Computed values

Ca2Ni2Re (C2/m), lattice parameters set to Ca2MnNi2 values
functional: PET-OMat-S (machine-learned potential)
largest normal-mode wavenumber at the simulation cell's Brillouin-zone center: 249.6 cm⁻¹

Li2MnSe4Sn (I-4), (001) plane strained biaxially by -3%
functional: r2SCAN meta-GGA
largest normal-mode wavenumber at the simulation cell's Brillouin-zone center: 369.7 cm⁻¹
largest atomic spin magnetic moment: 4.402 μ_B
energy relative to the unstrained structure: 4.959 meV/atom
mean in-plane stress σ∥ (positive = tensile): -1.078 GPa

ordered Sn0.75Si0.25O2 (P3)
functional: MACE-MPA-0+D3(BJ) (machine-learned potential)
largest normal-mode wavenumber at the simulation cell's Brillouin-zone center: 997.5 cm⁻¹